non-crystalline Ca-Si-O (cation ratio Ca:Si = 50:50) | r2SCAN+rVV10 (remark: a learned potential made the glass) | high-frequency relative permittivity (ε∞): 2.69 | zero-frequency dielectric constant: 8.56
amorphous Al39B38Si23 oxynitride with 47% N | r2SCAN+rVV10 (remark: a learned potential made the glass) | high-frequency relative permittivity (ε∞): 3.14 | zero-frequency dielectric constant: 7.12
non-crystalline Al40.1Si2.6O41.3N16 | r2SCAN+rVV10 (remark: a learned potential made the glass) | high-frequency relative permittivity (ε∞): 3.19 | zero-frequency dielectric constant: 8.76
amorphous Si57Ca43 oxide | r2SCAN+rVV10 (remark: a learned potential made the glass) | high-frequency relative permittivity (ε∞): 2.59 | zero-frequency dielectric constant: 8.08
non-crystalline Al-K-Ca-Si-O (cation ratio Al:K:Ca:Si = 38:25:21:16) | r2SCAN+rVV10 (remark: a learned potential made the glass) | high-frequency relative permittivity (ε∞): 2.53 | zero-frequency dielectric constant: 8.34
non-crystalline Zr-La-Hf-Ti-O (cation ratio Zr:La:Hf:Ti = 53:23:12:12) | r2SCAN+rVV10 (remark: a learned potential made the glass) | high-frequency relative permittivity (ε∞): 4.60 | zero-frequency dielectric constant: 24.9
non-crystalline Nb-Ba-Te-O (cation ratio Nb:Ba:Te = 32:9:59) | r2SCAN+rVV10 (remark: a learned potential made the glass) | high-frequency relative permittivity (ε∞): 4.36 | zero-frequency dielectric constant: 24.6
non-crystalline AsSe2S2 | r2SCAN+rVV10 (remark: a learned potential made the glass) | high-frequency relative permittivity (ε∞): 6.54 | zero-frequency dielectric constant: 8.90
non-crystalline Hf-Zr-Ba-O (cation ratio Hf:Zr:Ba = 79:15:6) | r2SCAN+rVV10 (remark: a learned potential made the glass) | high-frequency relative permittivity (ε∞): 4.34 | zero-frequency dielectric constant: 20.4